According to r2SCAN meta-GGA, Ni3Ga [#139] has a nickel 3d occupation number per atom of 8.9, a DOS-weighted average of E − E_F over occupied Ni 3d states of -1.98 eV, a gallium 4s occupation number per atom of 1.3, a DOS-weighted average of E − E_F over occupied Ga 4s states of -7.75 eV, a gallium 4p occupation number per atom of 2.6 and a DOS-weighted average of E − E_F over occupied Ga 4p states of -4.26 eV.